First-principles data

Compound  Symmetry  System  Method  Remark  Result
Ni₂MgCa₂  No. 71  (011) surface plane, half a plane of Mg termination above CaNi  r²SCAN  -  surface formation energy 0.9 J/m2
BaPr2ZnO5  I4/mcm  at 600 K  r²SCAN  -  lattice thermal conductivity 1.7 W/m-K; lattice thermal conductivity κ_l in the absence of isotopic disorder 1.7 W/m-K; lattice thermal conductivity at a grain size of 100 nm 1.5 W/m-K; lattice component of thermal diffusivity 0.65 mm²/s; volumetric specific heat at constant volume 2.64 MJ/(m³ K); heat-capacity-weighted mean anharmonic linewidth relative to frequency (%) 7.9
AgCdCl₃  No. 162  -  r²SCAN  without LO-TO splitting  highest phonon wavenumber at q = 0 (without LO–TO splitting) 250 cm⁻¹
VSrF₆  No. 166  (11-20)-plane biaxial strain: +2%  GGA-PBEsol  -  wavenumber of the lowest-lying optical phonon at the Brillouin zone centre (negative if imaginary) 18.67 cm⁻¹
HgPb₄Se₅  No. 139  -  r²SCAN+rVV10  -  interband ε_2 at 3 eV 28; interband ε_2 at 5 eV 4.5
In₀.₈₇Ge₀.₁₃O₁.₅₆₅ glass  -  -  r²SCAN+rVV10  a learned potential made the glass  material density 6.538 g cm⁻³; modulus of elasticity 104.303 GPa; average cation coordination 5.444; average bond distance 2.117 Å; energy of formation from the elements -1.782 eV/atom
FeLiSiO₄  No. 7  -  r²SCAN+U  -  mean atomic volume 12 A^3/atom
EuGeSbO6  P312  121Sb Mössbauer spectrum  r²SCAN  -  δ_IS (Sb, rel. to InSb) 8.10 mm/s; Sb quadrupole interaction eQV_zz -1.93 mm/s; Sb-site V_zz 4.41 ×10²¹ V/m²; Sb-site field-gradient asymmetry parameter 0.02
AuCuLa₂  No. 31  -  r²SCAN  -  intraband plasma frequency 2.41 eV; v_F,rms 3.38 ×10⁵ m/s; ρ_0 × λ 31.8 ×10⁻¹⁶ Ω m²; minimum unscreened plasma frequency 2.10 eV; maximum plasma energy ħω_p 2.56 eV; resistivity × MFP along the best axis 29.5 ×10⁻¹⁶ Ω m²
Cs3AgCu2Te2S  Cmcm  -  r²SCANh  -  net magnetic moment μ 0.0 μ_B/atom
Zn₄IrNi₅  No. 123  -  r²SCAN  -  bare conduction-electron plasma energy E_p 5.21 eV; smallest principal Drude plasma energy ħω_p 5.11 eV; energy of the lowest plasmon mode 12.76 eV; plasmonic quality factor −ε_1/ε_2 at 633 nm 0.47; percentage of solar radiation absorbed by an opaque slab 33 %; luminous transmittance T_lum for a 10 nm thin film 25 %
Mg2RhIn  P4/mmm  -  r²SCAN  -  volume-normalized absorption cross section of a small nanosphere in water (400–700 nm) 19 μm²/μm³; volume-normalized absorption cross section of a small nanosphere in water (700–1350 nm) 3.4 μm²/μm³
LiO₈  No. 10  -  r²SCAN+rVV10  -  rms atomic displacement of lithium per Cartesian direction at 0 K 0.099 Å; rms atomic displacement of oxygen per Cartesian direction at 0 K 0.081 Å
TiMnMg₁₄O₁₆  No. 47  -  r²SCAN+U  -  hole effective mass along b 10 mₑ; a-axis hole effective mass 28 mₑ
InPt₄Sr₂As₃  No. 115  -  r²SCAN  -  ⟨q_Bader⟩(Sr) 1.44 e; ⟨q_Bader⟩(Pt) -0.82 e; ⟨q_Bader⟩(In) 0.63 e; ⟨q_Bader⟩(As) -0.08 e
PdCaP  No. 26  -  r²SCAN  -  modulus of elasticity in shear 44.8 GPa; modulus of elasticity 115 GPa; Poisson's ratio ν 0.28; D_calc 4.96 g cm⁻³; bulk modulus (K) 85.8 GPa; universal anisotropy index (5G_V/G_R + K_V/K_R − 6) 1.0
La3MgAlS7  P63  Al vacancy  HSE  further charges may be stable  charge-state transition level (+/3+) referenced to the VBM 0.94 eV; charge-state transition level (+/3+) under the CBM 2.43 eV; charge-state transition level (-/+) referenced to the VBM 1.37 eV; charge-state transition level (-/+) under the CBM 2.00 eV; charge-state transition level (3-/-) referenced to the VBM 1.72 eV; charge-state transition level (3-/-) under the CBM 1.65 eV
YPtZn2  Cmcm  -  r²SCAN  -  intraband plasma frequency 4.68 eV; v_F,rms 5.38 ×10⁵ m/s; ρ_0 × λ 13.0 ×10⁻¹⁶ Ω m²; minimum unscreened plasma frequency 3.69 eV; maximum plasma energy ħω_p 5.17 eV; resistivity × MFP along the best axis 11.1 ×10⁻¹⁶ Ω m²
C₁₄H₂₈N₂O₆  No. 2  -  r²SCAN+rVV10  -  E_above_hull 130 meV atom⁻¹; cohesion energy 4.38 eV/atom; D_calc 1.37 g cm⁻³
CrCaRbCl₆  No. 163  -  r²SCAN+U+rVV10  -  electron effective mass in the ab plane 23 mₑ; conduction-band effective mass along c 44 mₑ
BeSiAsP  I212121  (110) surface, ending in BeSiP2 over BeSiAs2, from the bulk band edges  r²SCAN  -  surface ionization potential (IP) 5.5 eV
Al₄GaP₂As₃  No. 119  -  MACE-MPA-0 (machine-learned potential)  -  G_Hill 38.24 GPa; Young's modulus (Voigt–Reuss–Hill average) 99.89 GPa; C11 145.8 GPa; C12 43.67 GPa; C13 70.16 GPa; C33 113.2 GPa
ScCoTlCl₆  No. 5  -  r²SCAN+U+rVV10  -  Tl-site V_zz -5.33 ×10²¹ V/m²; Tl-site field-gradient asymmetry parameter 0.01; Co-site V_zz 8.11 ×10²¹ V/m²; Co-site field-gradient asymmetry parameter 0.22; magnitude of C_Q(Co) 82.4 MHz; highest zero-field quadrupole resonance frequency of the Co nuclei 17.6 MHz
Lu4Hf3O12  P-1  interstitial Hf, in the growth that favours it most  r²SCAN with HSE06 band edges  -  charge-state +4 formation energy (E_F at the VB maximum) -12.15 eV; charge-state +3 formation energy (E_F at the VB maximum) -8.22 eV; charge-state +2 formation energy (E_F at the VB maximum) -4.22 eV; charge-state +1 formation energy (E_F at the VB maximum) 0.58 eV; charge-state 0 formation energy (E_F at the VB maximum) 5.66 eV